Calculated properties

At the r2SCAN+rVV10 level, a Ru_Rh center in skutterudite RhAs3 (1 out of 8) shows a computed ε(lowest unoccupied) − ε(highest occupied) of 0.000 eV.
At the r2SCAN+D3(BJ)-ATM level, a neutral Ta vacancy (site 7 of 7) in Ta7NbC4 [P3m1] (48-atom cell) shows a computed ε(lowest unoccupied) − ε(highest occupied) of 0.000 eV.
According to HSE06+D3(BJ), a neutral Ti vacancy in Ti2Cl3Br3 [P-62m] (24-atom cell) has a computed ε(lowest unoccupied) − ε(highest occupied) of 1.328 eV.
At the r2SCAN+rVV10 level, As14Au2Te19 [P1] (intermediate pair) shows a computed ε(lowest unoccupied) − ε(highest occupied) of 0.000 eV.
According to LDA, a W_Al center in AlSb (1 out of 27) has a computed ε(lowest unoccupied) − ε(highest occupied) of 0.000 eV.
At the LDA+U level, a Si_Bi center in Bi2Ge3O9 [P6_3/m] (1 out of 4) shows a computed ε(lowest unoccupied) − ε(highest occupied) of 0.929 eV.
At the HSE06 level, Sb substituting for Mo in WMoSSe3 [P-6m2] (1 in 6) (remark: doubtful: a missing or small moment may come from starting with too little spin, or none) shows a computed ε(lowest unoccupied) − ε(highest occupied) of 0.000 eV, a total magnetization of the cell of 0.000 Bohr magnetons and a maximum site-projected spin moment of 0.000 Bohr magnetons.
At the optB88-vdW level, a Bi_Te center in Ag2SnSe2Te [Cm] (1 out of 6) shows a computed ε(lowest unoccupied) − ε(highest occupied) of 0.000 eV.
At the r2SCANh level, a Ta_V center in H2VO3 [C2/c] (with 25% tantalum) shows a computed ε(lowest unoccupied) − ε(highest occupied) of 0.000 eV, a total magnetization of the cell of 4 Bohr magnetons and a maximum site-projected spin moment of 1.189 Bohr magnetons.
At the PBEsol level, a Pb_In center (site 1 of 2) in ordered In0.75Al0.25As [Amm2] (1 out of 12) shows a computed ε(lowest unoccupied) − ε(highest occupied) of 0.000 eV.
At the HSE06 level, ordered Sn0.25Si0.25Ge0.5 [Pm] shows a computed ε(lowest unoccupied) − ε(highest occupied) of 0.074 eV.
According to LDA+U, V substituting for Mo (site 1 of 2) in Mo2SnS6 [P3m1] (1 in 8) has a computed ε(lowest unoccupied) − ε(highest occupied) of 0.000 eV.